Within r2SCAN+U, CaPbV2O8 (Pnnm) is found to have a total magnetic moment of 0.00 μB per formula unit.

Within DFT-r2SCAN, CuV2Se2S2 (F-43m) is found to have a total magnetic moment of 3.06 μB per formula unit.